| compound | space group | method | remark | result |
|---|---|---|---|---|
| Ba6RhPtAu | P-31c, #163 | r²SCAN | - | volume of the conventional unit cell (18 atoms) 799.9 Å³; volume per atom 44.44 Å³ |
| Ta2NbC2Si | I4mm, #107 | HSE06 | - | cell volume 167.0 Å³; number of atoms in the cell 12 |
| PbCaCd2O4 | P4/mmm | PBE | - | unit cell volume 126.8 Å³; number of formula units Z 1 |
| silver thioaluminate | Pna21, #33 | HSE06 | - | unit cell volume (16 atoms) 343.8 Å³ |
| VBO4 | C2221 | r²SCAN | - | volume of the unit cell 327.8 Å³; number of formula units Z 4 |
| W7Ta | P-4m2, #115 | PBEsol | - | unit cell volume 129.2 Å³; number of atoms in the cell 8; volume per atom 16.15 Å³ |
| Ni4N | P-43m | PBEsol | - | unit cell volume 51.55 Å³; number of formula units Z 1 |
| LaGa6 | Pm-3m, #221 | PBE | - | unit cell volume 207.7 Å³; number of atoms in the cell 7; volume per atom 29.67 Å³ |
| CdAlSbS | R3m, #160 | r²SCAN+rVV10 | - | cell volume (hexagonal axes) 323.9 Å³; number of atoms in the cell 12 |
| Zn2Ga2O5 | R3m, #160 | PBEsol | - | unit cell volume (hexagonal axes, 27 atoms) 296.1 Å³; volume per atom 10.97 Å³ |
| Cd4TeO7 | F-43m, #216 | SevenNet-l3i5 (machine-learned potential) | - | unit cell volume (48 atoms) 825.3 Å³ |
| AgNbN2 | R-3m, #166 | PET-OMAD-S (machine-learned potential) | - | conventional cell volume (hexagonal axes) 157.9 Å³; number of formula units Z 3 |
| Ta2Ni12AlGa | I4/mmm, #139 | PET-OMat-S (machine-learned potential) | - | unit cell volume 377.5 Å³; number of formula units Z 2 |
| delafossite silver indium oxide | - | PBE+D4 | - | unit cell volume (hexagonal axes) 181.5 Å³; number of formula units Z 3 |
| Ca3SnSe4 | I4132, #214 | r²SCAN | - | conventional cell volume 1708 Å³; number of formula units Z 8 |
| TaAgCu4 | F-43m, #216 | r²SCAN | - | volume of the unit cell (24 atoms) 316.1 Å³ |
| NiGa2Se4 | I-4 | vdW-DF2 | - | unit cell volume (Z = 2) 368.0 Å³ |
| hcp gold | P63/mmc, #194 | PBEsol | - | volume of the conventional unit cell (2 atoms) 34.20 Å³ |
| TiHg | P4/mmm, #123 | MACE-MPA-0 (machine-learned potential) | - | volume of the conventional unit cell 37.60 Å³; number of atoms in the cell 2 |
| Hf2Sb3Te | Cm, #8 | r²SCAN+rVV10 | - | cell volume (12 atoms) 294.8 Å³ |
| VPd | P4/nmm | r²SCAN+rVV10 | - | volume of the unit cell 55.95 Å³; number of atoms in the cell 4; volume per atom 13.99 Å³ |
| C10Br8 | P21/c, #14 | r²SCAN+D4 | doubtful: it relaxed to a cell whose proportions differ from the given one's by over 8% | unit cell volume 762.9 Å³; number of atoms in the cell 36; volume per atom 21.19 Å³ |
| HfSi4C5 | I-4, #82 | PBE | - | volume of the conventional unit cell 229.0 Å³; number of formula units Z 2 |
| Pd6AlPb | Amm2, #38 | r²SCAN | - | unit cell volume (48 atoms) 754.7 Å³ |
| LaBiSc2O6 | R3 | SevenNet-l3i5 (machine-learned potential) | - | unit cell volume (hexagonal axes) 417.6 Å³; number of atoms in the cell 30; volume per atom 13.92 Å³ |
| InGa3N3Sb | Cm, #8 | PBEsol | - | cell volume V 252.9 Å³; number of atoms in the cell 16 |
| D022 NbAl3 | I4/mmm | r²SCAN+D4 | - | cell volume (Z = 2) 125.0 Å³; volume per atom 15.63 Å³ |
| Si2C2H3Cl5 | P-1, #2 | r²SCAN+rVV10 | - | volume of the unit cell (24 atoms) 440.6 Å³ |
| HfZr5Ti4Si6 | Amm2 | PBE | - | unit-cell volume 560.0 Å³; number of atoms in the cell 32; volume per atom 17.50 Å³ |
| Sc3Ga2Al2N7 | R3m | r²SCAN | - | volume of the unit cell (hexagonal axes, Z = 3) 416.5 Å³; volume per atom 9.918 Å³ |
| BiOF | Pbcm | r²SCAN+D4 | - | unit-cell volume (Z = 4) 174.2 Å³; volume per atom 14.52 Å³ |
| MgHgAs4 | F222, #22 | r²SCAN | - | unit cell volume 601.4 Å³; number of formula units Z 4 |